At the DFT-r2SCAN level, BaGa12O19 (space group P63mc) shows a unit cell volume of 672.0 Å³, a number of formula units Z of 2 and a volume per atom of 10.50 Å³. At the DFT-HSE06 level, W2Ru2CuNi3 (space group Fmmm) shows a conventional cell volume of 401.8 Å³ and a number of formula units Z of 4. According to DFT-HSE06, Y2TeH4 (space group R-3m) has a cell volume V (hexagonal axes, 21 atoms) of 287.3 Å³ and a volume per atom of 13.68 Å³. According to DFT-r2SCAN, CuScTe2 (space group I-42d) has a cell volume of 486.1 Å³ and a number of formula units Z of 4. At the EAM (force field) level, MgZr2Au3 (space group P4/mmm) (remark: doubtful: it relaxed to a cell whose proportions differ from the given one's by over 8%) shows a volume of the conventional unit cell (Z = 1) of 123.5 Å³. At the r²SCAN+rVV10 level, Zn(HSeO3)2·2H2O (space group P21/c) shows a unit cell volume (34 atoms) of 345.8 Å³. At the PW91 level, VCo2Sn (space group Fm-3m) shows a cell volume V of 218.4 Å³, a number of atoms in the cell of 16 and a volume per atom of 13.65 Å³. At the DFT-HSE06 level, Zr2SiGeO8 (space group I-4m2) shows a unit cell volume (24 atoms) of 271.2 Å³. At the r²SCAN+rVV10 level, Li2InGa2Ge2As (space group P3m1) shows a cell volume of 160.1 Å³ and a number of formula units Z of 1. At the DFT-PBE level, antiperovskite Ca3PbO (space group Pm-3m) shows a cell volume (5 atoms) of 116.0 Å³ and a volume per atom of 23.20 Å³. According to r²SCAN+D4, gamma-glycine (C2H5O2N) has a unit cell volume (30 atoms) of 226.8 Å³. According to DFT-PBE, CaSnS2 (space group R-3m) has a volume of the unit cell (hexagonal axes, 12 atoms) of 293.9 Å³.